WC run on L12 PtNi3 (Pm-3m) finished: conventional cell volume = 47.09 Å³, number of formula units Z = 1
PBE+D3(BJ) run on WMoSe4 (Pmma) finished: conventional cell volume = 237.6 Å³, number of formula units Z = 2